DFT results

We ran DFT-r2SCAN on hexagonal Y₃CuIn₃Ge₂ (P-62m) and found that its number of electrons in occupied 4d states per Y atom is 2.1, its DOS-weighted average of E − EF over occupied Y 4d states is -2.44 eV, its number of electrons in occupied 3d states per Cu atom is 9.7, its DOS-weighted average of E − EF over occupied Cu 3d states is -3.55 eV, its number of electrons in occupied 5s states per In atom is 1.1 and its DOS-weighted average of E − EF over occupied In 5s states is -6.14 eV.
When inverse Heusler Mn2NiGa (F-43m) is calculated with PET-OMat-S (machine-learned potential) (remark: doubtful: the cell is unstable against strain in DFT), the Voigt–Reuss–Hill shear modulus is 57.09 GPa, the Hill-averaged Young's modulus is 152.0 GPa, the elastic tensor component C11 is 175.1 GPa, the elastic tensor component C12 is 137.7 GPa, the elastic tensor component C44 is 115.3 GPa and the ν (Hill average) is 0.331.
We ran DFT-HSE06 on monoclinic La₃AuO₆ (P2/m) and found that its theoretical Eg (direct) is 3.38 eV, its theoretical fundamental gap including spin–orbit effects is 3.39 eV and its theoretical spin-orbit-corrected direct band-gap energy is 3.41 eV.
When monoclinic CsSrTaS₄ (P2₁/m) is calculated with r2SCAN+rVV10 shifted to the HSE06 gap, the n(0) is 2.11, the electronic contribution to the dielectric constant is 4.45, the real part of the complex refractive index at 589 nm is 2.21, the long-wavelength birefringence is 0.047, the birefringence value (Δn) at λ = 589 nm is 0.058 and the Abbe value is 14.
When trigonal Pd₃Ge₂ (P-3m1) is calculated with DFT-HSE06, the density of states within about 0.2 eV of the Fermi energy is 0.412 states/eV per atom.
When orthorhombic Ni₃Cu (Pmmm) is calculated with DFT-r2SCAN, the (ρλ)_max (worst transport axis) is 7.77 ×10⁻¹⁶ Ω m² and the degree of transport spin polarisation is 56 %.
We ran DFT-r2SCAN on Chevrel-phase Mo₃Se₄ (at 600 K) and found that its median mean free path of heat-carrying phonons is 27 nm, its median group velocity vg of the heat carriers is 2.3 km s⁻¹ and its median lifetime of heat-carrying phonons is 12 ps.
We ran r2SCAN+rVV10 on monoclinic FrTl₅Cl₆ (C2/m) and found that its energy above the hull (EAH) is 46 meV/atom, its calculated density is 5.97 g/cm³ and its formation energy E_f calculated with spin–orbit coupling (SOC) is -1.271 eV/atom.
We ran r2SCAN+rVV10 on Fd-3m YNi2(100) on Fm-3m TaC(100) and found that its work of separation W_sep is 2.94 J m⁻², its closest atomic contact across the interface is 2.00 Å and its work function difference (YNi₂ minus TaC) is 0.375 eV.
When orthorhombic Ba₂PtGeBN (Imm2) is calculated with r2SCAN+rVV10, the mean specific surface energy of the Wulff polyhedron is 0.43 J m⁻², the percentage area of the main crystallographic form in the equilibrium habit is 70 %, the flatness of the equilibrium crystal habit is 4.17, the crystal elongation from the Wulff construction is 1.09 and the energy of formation for a particle 5 nanometres in size is -0.833 eV/atom.
We ran DFT-r2SCAN on Cd incorporated on the Sn sublattice (CdSn) in hexagonal Ti₆PtSn₂ (P-62m) (1 in 6) (remark: doubtful) and found that its energy of substitution is 1.44 eV.
We ran DFT-r2SCAN on monoclinic Ni₂IrSn₄ (C2/m) and found that its principal component of the electric field gradient at the nickel site is 2.86 ×10²¹ V/m², its Ni quadrupolar asymmetry parameter ηQ is 0.08, its Ni quadrupolar coupling constant CQ (absolute value) is 11.2 MHz and its highest nuclear quadrupole resonance frequency of nickel is 5.61 MHz.
When trigonal CaZnSnF₆ (P312) is calculated with DFT-r2SCAN, the powder SHG coefficient is 0.21 pm/V, the max. d_SHG (all polarizations parallel) is 0.31 pm/V and the Miller's delta is 0.045 pm/V.
We ran r2SCAN+rVV10 on 1T-PtTe₂(0001) on a hexagonal tungsten disulfide (0001) substrate (remark: this method failed a lab check: work of separation) and found that its work of separation W_sep is 0.290 J m⁻².
When orthorhombic Ni₄AlGe (Pmc2₁) is calculated with DFT-r2SCAN, the interband imaginary permittivity ε″ at 3 eV is 9.1 and the interband imaginary permittivity ε″ at 5 eV is 9.9.
We ran r2SCAN+rVV10 on tetragonal Rb₂EuMgSb₂ (P-4m2) and found that its V/N is 38.0 Å3/atom.
When SiO2 (R-3) is calculated with DFT-r2SCAN, the ΔHf is -3.01 eV/atom. In the lab, SiO2 (α-tridymite) shows a formation enthalpy of -909.06 kJ/mol (298 K).
We ran r2SCAN shifted to the HSE06 gap on orthorhombic La₃SiN₄F (Pnma) and found that its refractive index n along [100] at λ = 589 nm is 2.60, its index of refraction along b at a wavelength of 589 nm is 2.59 and its real part of the refractive index for E ∥ c at 589 nm is 2.51.
When orthorhombic Rb₅GdO₄ (Pmmn) is calculated with r2SCAN+rVV10 shifted to the HSE06 gap, the n(0) is 1.71, the electronic contribution to the dielectric constant is 2.93, the real part of the complex refractive index at 589 nm is 1.75, the long-wavelength birefringence is 0.022, the birefringence value (Δn) at λ = 589 nm is 0.026 and the Abbe value is 25.
When Rh incorporated on the Ti sublattice (RhTi) in cubic titanium disulphide (1 in 16) is calculated with r2SCAN+SOC (remark: doubtful: it includes the strain energy of another functional's geometry), the energy of substitution is 3.43 eV.
We ran PET-OMAD-S (machine-learned potential) on Ta6W (R-3) and found that its Voigt–Reuss–Hill shear modulus is 28.93 GPa, its Hill-averaged Young's modulus is 82.54 GPa, its elastic tensor component C11 is 229.5 GPa, its elastic tensor component C12 is 168.2 GPa, its elastic tensor component C13 is 166.3 GPa and its elastic tensor component C33 is 223.5 GPa.
We ran r2SCAN+rVV10 on orthorhombic K₂CuTaSe₄ (Fddd) and found that its single-axis rms displacement u_rms (K, 298 K) is 0.173 Å, its single-axis rms displacement u_rms (Cu, 298 K) is 0.150 Å, its single-axis rms displacement u_rms (Ta, 298 K) is 0.112 Å and its single-axis rms displacement u_rms (Se, 298 K) is 0.147 Å.
When orthorhombic CsHoCdTe₃ (Cmcm) is calculated with r2SCAN+rVV10, the principal component of the electric field gradient at the cesium site is 3.37 ×10²¹ V/m², the Cs quadrupolar asymmetry parameter ηQ is 0.22, the Cs quadrupolar coupling constant CQ (absolute value) is 0.279 MHz, the highest nuclear quadrupole resonance frequency of cesium is 0.060 MHz, the principal component of the electric field gradient at the cadmium site is -5.02 ×10²¹ V/m² and the Cd quadrupolar asymmetry parameter ηQ is 0.43.
We ran r2SCAN+rVV10 with HSE06 band edges on the γ-AgI(110)/cubic aluminum arsenide (110) heterointerface and found that its band offset VBM(AgI) − VBM(AlAs) is -0.34 eV and its band offset CBM(AgI) − CBM(AlAs) is -0.05 eV.